Calculated properties

Calculations on tetragonal CoPtPd<sub>2</sub> (I-4m2) with MACE-MPA-0 (machine-learned potential) yield a volume of the unit cell of 116.5 Å³ and a number of formula units Z of 2.
Calculations on Heusler Ru<sub>2</sub>TaGa (Fm-3m) with r²SCAN yield a volume of the conventional unit cell (Z = 4) of 232.6 Å³ and a volume per atom of 14.54 Å³.
Calculations on rhombohedral Ga<sub>2</sub>Se<sub>3</sub> (R-3c) with PBEsol yield a unit cell volume (hexagonal axes) of 638.0 Å³ and a number of formula units Z of 6.
With PBEsol, we obtain for rhombohedral Ni<sub>3</sub>N<sub>2</sub> (R-3c) a cell volume V (hexagonal axes) of 272.7 Å³ and a number of formula units Z of 6.
With rMS-RPBEl, we obtain for tetragonal WCo<sub>2</sub>Zn (P4/mmm) a unit cell volume (4 atoms) of 48.71 Å³.
Calculations on cubic In<sub>3</sub>BN<sub>4</sub> (P-43m) with r²SCAN yield a cell volume V (8 atoms) of 100.3 Å³.
With r2SCANh, we obtain for triclinic BaMg<sub>8</sub>Zn<sub>15</sub>S<sub>24</sub> (P1) a volume of the conventional unit cell (48 atoms) of 1020 Å³.
Calculations on rhombohedral YInSe<sub>2</sub> (R-3m) with r2SCAN50 yield a volume of the unit cell (hexagonal axes) of 344.5 Å³ and a number of atoms in the cell of 12.